Simulation summary

GaAlF6 [R-3], Si on Ga's site by r²SCAN with HSE06 band edges (remark: further charges may be stable) => number of unpaired spins in charge state +1 0.00, number of unpaired spins in charge state 0 1
B-vanadium(V) oxide [C2/c, No. 15] by r²SCAN => static k value 92.3 [measured: V2O5 (Pmmn): static permittivity 14]
Ir2CaP2 [P3_221, No. 154], Si at the P position, Δμ at the growth limit of lowest defect ΔHf by r²SCAN with HSE06 band edges => defect formation energy at the valence band maximum (q = 0) 0.62 eV, defect formation energy at the valence band maximum (q = -1) 0.63 eV
CePI [C2/m, No. 12] by r²SCAN+rVV10 shifted to the HSE06 gap => calculated offset of the absorption onset above the band gap 0.44 eV, direct absorption onset at α = 10 μm⁻¹ 2.13 eV, linear absorption coefficient (direct transitions, 589 nm) 8.9 per μm, maximum theoretical PV efficiency for a 0.5-micrometer-thick absorber (direct absorption only) 17.8 %
CoAgNaBr4 [I-4, No. 82] by r²SCAN+U+rVV10 => effective valence band density of states (300 K) 6.2e+19 cm⁻³, E(VB) − E(VB−1) in the spin channel of the valence-band maximum 0.54 eV, separation of the valence-band edges of the two spin channels 0.06 eV
SnPd3Sc2 [P-3m1, No. 164] by r²SCAN => mean interband ε″ (800–2500 nm) 42
LaBaNaH6 [P3, No. 143] by r²SCAN => energy above hull (E_hull) 25 meV atom⁻¹, cohesive energy Ec 2.89 eV per atom, calculated density 3.71 g/cm^3
SiBiTe3 [R-3, No. 148], atomically thin sheet, 1-layer by HSE06+D3 => energy of cleavage 0.20 J/m2